{"formula": "Ga5AgTi4", "sg": "P4/mmm", "xc": "r2SCAN", "unscreened plasma energy of free electrons [eV]": 4.24, "least unscreened plasma energy over polarisations [eV]": 3.42, "lowest plasmon [eV]": 15.30, "sunlight absorbed by an opaque piece [%]": 46, "daylight through a 10 nm film [%]": 25, "width of hyperbolic range [eV]": 0.00}
{"formula": "C13H21ClO4", "sg": "P-1", "xc": "r2SCAN+rVV10", "hole mass (at 2° from b) [m_e]": 7.6, "hole mass (at 14° from c) [m_e]": 15}
{"formula": "SrCoP2O8", "sg": "P-1", "xc": "r2SCAN+U shifted to the HSE06 gap", "refractive index at long wavelengths": 2.42, "electronic permittivity": 5.88, "refractive index at 589 nm": 1.80, "birefringence at long wavelengths": 1.171, "birefringence at 589 nm": 0.744, "onset of direct absorption at 1 per μm [eV]": 1.10}
{"formula": "Cu3PtPd2", "sg": "Cmmm", "xc": "r2SCAN", "colour CIELAB (L*)": 81, "colour CIELAB (a*)": 2, "colour CIELAB (b*)": 3, "colour CIELAB (C*)": 4}
{"formula": "Ga2MoTi3", "sg": "Cmmm", "xc": "r2SCAN", "volume [Å³/atom]": 16}
{"formula": "Ti2Am2O7", "sg": "Cmc2_1", "xc": "r2SCAN", "sizes of spin moments (with spin-orbit coupling, Am) [μB]": 5.29, "net spin moment (with spin-orbit coupling) [μB per formula unit]": 11.68}
{"formula": "Bi3AuPd4Ba2", "sg": "P-4m2", "xc": "r2SCAN+rVV10", "nearest neighbours (Pd–Bi) [Å]": 2.73, "nearest neighbours (Pd–Au) [Å]": 2.74, "nearest neighbours (Ba–Au) [Å]": 3.57}
{"formula": "NiMgN", "sg": "P4/mmm", "case": "(110) surface, 11.0 Å film", "xc": "HSE06", "density of states within about 0.2 eV of the Fermi level [states/eV per atom]": 0.170, "spin polarisation near the Fermi level [%]": -91.58}
{"formula": "InAl2As3", "sg": "Imm2", "case": "at 4 GPa", "xc": "LDA", "computed smallest direct gap [eV]": 1.229}
{"formula": "PtAgAu4", "sg": "Cmc21", "xc": "r2SCAN", "computed band gap with spin-orbit coupling [eV]": 0.00}
{"formula": "AgPd5La2", "sg": "I4/mmm", "xc": "r2SCAN", "width of hyperbolic range [eV]": 0.00, "mean interband ε2 from 800 to 2500 nm": 6.4}
{"formula": "Ir3Mg", "sg": "I4/mmm", "case": "neutral point defect Vac_Mg, 32-atom cell", "xc": "r2SCAN+SOC", "density of states within about 0.4 eV of the Fermi level [states/eV per atom]": 0.726}
{"formula": "NiCa4O6", "sg": "R-3c", "case": "point defect Vac_Ca, site 6a at 0 0 0.25", "xc": "HSE06", "transition level above valence band (+2/0) [eV]": 0.89, "transition level below conduction band (+2/0) [eV]": 2.15, "transition level above valence band (0/-2) [eV]": 1.23, "transition level below conduction band (0/-2) [eV]": 1.81}
{"formula": "Eu2BN2Cl", "sg": "R-3m", "xc": "r2SCAN", "interband ε2 (0.5 eV)": 0.42, "interband ε2 (0.75 eV)": 0.75, "interband ε2 (1 eV)": 1.5, "interband ε2 (1.25 eV)": 4.0, "interband ε2 (1.5 eV)": 4.2, "interband ε2 (2 eV)": 3.3}
{"formula": "beta-molybdenum diboride", "sg": "R-3m", "case": "at 10 GPa", "xc": "HSE06", "remark": "without LO-TO splitting", "top optical phonon [cm-1]": 976}
{"formula": "HgGeSe", "sg": "P21/m", "xc": "r2SCAN+rVV10", "bulk modulus [GPa]": 29}